DFT results

Na6CrS4 (P6_3mc, #186); HSE06 (remark: another spin order may be lower); total magnetization: 4.00 μB per formula unit
BaGe2S5 (Fd-3m, #227); r²SCAN+rVV10; total magnetization: 0.00 μB per formula unit
AgCo (R-3m, #166); r2SCAN (remark: another spin order may be lower); total magnetization: 1.84 μB per formula unit
NaTi2Cl7 (P2_1/m, #11); r²SCAN+U+rVV10; total magnetization: 0.00 μB per formula unit
Cs3LaI6 (P4_2/m, #84); r²SCAN+rVV10; total magnetization: 0.00 μB per formula unit
La3Sn (Pm-3n); r2SCAN (remark: the magnetic order is undecided); total magnetization: 1.2 μB per formula unit
CuZn2O3 (Cc, #9); r2SCAN (remark: the magnetic order is undecided); total magnetization: 1.00 μB per formula unit
BaAl2O4 (P6322); r2SCAN; total magnetization: 0.00 μB per formula unit
BaSrBiAlO6 (I-4, #82); r2SCAN; total magnetization: 0.00 μB per formula unit
TbNi2P2 (I4/mmm); r2SCAN (remark: other calculations of this phase find no net moment); total magnetization: 5.97 μB per formula unit
HgCd3S4 (P-43m, #215); r²SCAN+rVV10; total magnetization: 0.00 μB per formula unit
La3Co2Ga5Sn4 (Immm, #71); PBE; total magnetization: 0.00 μB per formula unit
Pb2CrO4 (I4/mmm, #139); r2SCAN (remark: another spin order may be lower); total magnetization: 2.00 μB per formula unit
Gd3AlO6 (Cmc21); PBE; total magnetization: 0.00 μB per formula unit
AlV2O5 (C2/c); r²SCAN+U; total magnetization: 0.00 μB per formula unit
TiVN2 (I4_1/amd, #141); r2SCAN; total magnetization: 0.00 μB per formula unit
CdI2-type iron(II) bromide; vdW-DF (remark: other calculations of this phase find no net moment); total magnetization: 4.00 μB per formula unit
Cr2Co3 (I4/mmm); PBEsol (remark: doubtful; another spin order may be lower); total magnetization: 0.53 μB per formula unit
PdTh2Te6 (Pm, #6); r²SCAN+rVV10; total magnetization: 0.00 μB per formula unit
Co15Sn(CO3)16 (R-3); r²SCAN+U; total magnetization: 3.00 μB per formula unit
Y2HfO5 (Cmcm, #63); HSE06; total magnetization: 0.00 μB per formula unit
GaTi4Se8 (F-43m); r2SCAN; total magnetization: 0.00 μB per formula unit
CuTi2TaS6 (R-3, #148); r²SCAN+rVV10; total magnetization: 0.00 μB per formula unit
LaGd2Mg3Pd2Au (Amm2); r2SCAN; total magnetization: 0.00 μB per formula unit